Q: What does TPSS give for BaHfN2 [P4/nmm]?
A: The cell volume is 143.6 Å³, the number of atoms in the cell is 8 and the volume per atom is 17.95 Å³.

Task: estimate the GGA-PBEsol result for ordered Fe<sub>5</sub>Al<sub>0.5</sub>Ga<sub>2.5</sub> [Immm].
Answer: cell volume 385.1 Å³ and number of atoms in the cell 32

Task: estimate the r²SCAN result for Zn<sub>4</sub>NaAs<sub>3</sub> [R3m].
Answer: volume of the unit cell (hexagonal axes) 493.0 Å³ and number of atoms in the cell 24

Q: What does GGA-PBEsol give for ordered YZn<sub>0.5</sub>Hg<sub>0.5</sub> [Fm-3m]?
A: The cell volume is 374.4 Å³ and the number of atoms in the cell is 16.

Task: estimate the GGA-PBEsol result for NbTaK<sub>2</sub>O<sub>6</sub> [Amm2].
Answer: cell volume V 254.6 Å³ and number of formula units Z 2

Q: What does r²SCAN give for Pd8Pt2Sn [C2/m]?
A: The cell volume (22 atoms) is 337.0 Å³.

Q: What does HSE give for LuNi2TaO6 [R3]?
A: The conventional cell volume (hexagonal axes) is 339.3 Å³ and the number of formula units Z is 3.

Q: What does PET-OMAD-S (machine-learned potential) give for Ga<sub>4</sub>Al<sub>2</sub>ZnAgHf<sub>4</sub> [P-1]?
A: The unit cell volume (Z = 1) is 198.8 Å³.

Task: estimate the GGA-PBEsol result for V<sub>2</sub>Nb<sub>3</sub>Ta<sub>3</sub>N<sub>8</sub> [P3m1].
Answer: cell volume 162.2 Å³, number of formula units Z 1 and volume per atom 10.13 Å³

Task: estimate the HSEsol result for Se<sub>3</sub>S [P3<sub>1</sub>21].
Answer: volume of the conventional unit cell (12 atoms) 319.7 Å³

Q: What does r²SCAN give for C40 TaGe2 [P6422]?
A: The conventional cell volume (9 atoms) is 144.4 Å³.

Q: What does r²SCAN+rVV10 give for CrZn<sub>2</sub>S<sub>4</sub> [C2/m]?
A: The unit-cell volume (14 atoms) is 263.9 Å³ and the volume per atom is 18.85 Å³.

Task: estimate the r²SCANh result for magnesium tetraboride [Pnma].
Answer: volume of the unit cell 177.0 Å³ and number of atoms in the cell 20

Q: What does r²SCAN give for Zr<sub>5</sub>N<sub>6</sub> [C2/m]?
A: The volume of the conventional unit cell is 283.6 Å³, the number of atoms in the cell is 22 and the volume per atom is 12.89 Å³.

Task: estimate the GGA-PBEsol result for Sn<sub>7</sub>CdAu<sub>2</sub> [R3m].
Answer: unit cell volume (hexagonal axes, 30 atoms) 878.4 Å³

Q: What does GGA-PBEsol give for BiBaLi [P-6m2]?
A: The unit-cell volume is 97.80 Å³, the number of formula units Z is 1 and the volume per atom is 32.60 Å³.

Q: What does r²SCAN give for PdSi<sub>3</sub>P<sub>4</sub> [P-43m]?
A: The cell volume V is 146.4 Å³ and the number of formula units Z is 1.

Q: What does r²SCAN give for In<sub>3</sub>RhZr<sub>12</sub> [P4/mmm]?
A: The cell volume (Z = 1) is 348.0 Å³.

Q: What does r²SCAN+U+rVV10 give for CrAgNaBr<sub>6</sub> [P312]?
A: The cell volume (Z = 1) is 245.2 Å³.

Task: estimate the r²SCAN+rVV10 result for Eu<sub>3</sub>PI<sub>3</sub> [P2<sub>1</sub>/m].
Answer: volume of the conventional unit cell (14 atoms) 499.7 Å³

Task: estimate the PBE+D3(BJ) result for Ga4TeSe3 [P3m1].
Answer: conventional cell volume (8 atoms) 206.5 Å³

Q: What does optB88-vdW give for GaAgCa<sub>2</sub> [P4/mmm]?
A: The unit cell volume is 98.85 Å³ and the number of atoms in the cell is 4.

Q: What does r²SCAN+rVV10 give for Ba2Ca2P2O [I4/mmm]?
A: The cell volume is 355.9 Å³ and the number of atoms in the cell is 14.

Q: What does BLYP give for Li<sub>3</sub>SO<sub>4</sub>F [P-43m]?
A: The volume of the unit cell (9 atoms) is 97.50 Å³.

Q: What does r²SCAN give for Ti3TaIn2C2 [P3m1]?
A: The unit cell volume (8 atoms) is 120.6 Å³ and the volume per atom is 15.07 Å³.

Q: What does PET-MAD-S 1.6 (machine-learned potential) give for Ga<sub>5</sub>InAs<sub>6</sub> [Cm]?
A: The unit cell volume (Z = 2) is 569.4 Å³ and the volume per atom is 23.73 Å³.

Q: What does PET-OMat-S (machine-learned potential) give for Al<sub>2</sub>CuAg [P4/mmm]?
A: The unit-cell volume is 60.66 Å³, the number of atoms in the cell is 4 and the volume per atom is 15.17 Å³.

Task: estimate the revPBE+D3 result for wurtzite-stannite copper cadmium germanium sulfide.
Answer: conventional cell volume (Z = 2) 308.3 Å³

Q: What does rev-vdW-DF2 give for Re<sub>3</sub>S<sub>4</sub>Se<sub>2</sub> [P3m1]?
A: The conventional cell volume is 167.3 Å³ and the number of formula units Z is 1.

Task: estimate the PET-OMAD-S (machine-learned potential) result for Nb5W3 [P4/mmm].
Answer: unit cell volume 134.4 Å³ and number of formula units Z 1

Task: estimate the GGA-PBEsol result for Cu<sub>3</sub>CaSi<sub>4</sub>O<sub>12</sub> [Im-3].
Answer: unit-cell volume 334.4 Å³ and number of formula units Z 2

Q: What does GGA-PBEsol give for AgTeS<sub>2</sub> [Pmn2<sub>1</sub>]?
A: The conventional cell volume is 184.6 Å³ and the number of formula units Z is 2.